{"formula": "Ti3MnAl2", "sg": "Cmmm, orthorhombic", "xc": "r2SCAN", "average net Bader charge per Ti atom [e]": 0.97, "average net Bader charge per Mn atom [e]": -1.32, "average net Bader charge per Al atom [e]": -0.79}
{"formula": "skippenite (Bi2TeSe2)", "case": "Te interstitial, growth conditions most conducive to defect formation", "xc": "r2SCAN+rVV10 with HSE06 band edges", "remark": "further charges may be stable", "ΔE_f(q = +4) with the Fermi energy at the VBM [eV]": -0.56, "ΔE_f(q = +3) with the Fermi energy at the VBM [eV]": 0.20, "ΔE_f(q = +2) with the Fermi energy at the VBM [eV]": 0.67}
{"formula": "Ta2Rh2GaSb", "sg": "I-42d", "xc": "HSE06 + SOC", "intrinsic conductivity normalised by the relaxation time τ at 600 K [×10¹⁸ per Ω m s]": 2.7e-05, "intrinsic conductivity normalised by the relaxation time τ at 900 K [×10¹⁸ per Ω m s]": 0.0038}
{"formula": "NbS2Br2", "sg": "P-1", "case": "at 600 K", "xc": "r2SCAN+rVV10", "median mean free path Λ of thermal energy carriers [nm]": 21, "thermal-conductivity-weighted median phonon group velocity [km/s]": 2.4, "κ-weighted median phonon relaxation time [ps]": 7.6}
{"formula": "Ca2Zn4Ge3Si", "sg": "P-4m2", "xc": "r2SCAN", "D(E_F) [per eV per atom]": 0.19}
{"formula": "Sc3Ni6Si2", "sg": "Im-3m, cubic", "xc": "r2SCAN", "formation energy from the elements [eV per atom]": -0.7}
{"formula": "Na2H4ScO4Cl", "sg": "P4/nmm, tetragonal", "xc": "HSE06", "calculated energy gap [eV]": 6.3}
{"formula": "VCr2C", "sg": "Cmcm, orthorhombic", "xc": "r2SCAN", "one-dimensional rms displacement of V atoms at 0 K [Å]": 0.040, "one-dimensional rms displacement of Cr atoms at 0 K [Å]": 0.036, "one-dimensional rms displacement of C atoms at 0 K [Å]": 0.055}
{"formula": "La3Pt4In2Ge2", "sg": "P-3m1, trigonal", "xc": "r2SCAN", "per-atom electron population of the occupied La(5d) states": 2.0, "occupied La 5d band center relative to the Fermi level [eV]": -2.67, "per-atom electron population of the occupied La(4f) states": 0.2, "occupied La 4f band center relative to the Fermi level [eV]": -1.95, "per-atom electron population of the occupied Pt(5d) states": 9.0, "occupied Pt 5d band center relative to the Fermi level [eV]": -3.21}
{"formula": "ZrIrPdZn", "sg": "I-4m2, tetragonal", "xc": "r2SCAN", "per-atom electron population of the occupied Zn(3d) states": 10, "occupied Zn 3d band center relative to the Fermi level [eV]": -7.40}
{"formula": "Sr2SnVO6(111) surface", "sg": "P21/c, monoclinic", "case": "terminated by O (out of 4 O) over 3 O (out of 4 O) and O", "xc": "r2SCAN+U", "mean in-plane tensile surface stress [N/m]": -0.7}
{"formula": "DyPSe3S", "sg": "P-1, triclinic", "case": "F on the Se site, Wyckoff position 2i (0.07, 0.04, 0.73), at the chemical potential limit that most favours the defect", "xc": "r2SCAN+rVV10 with HSE06 band edges", "ΔH_f (E_F = E_VBM + E_g/2) [eV]": 1.38}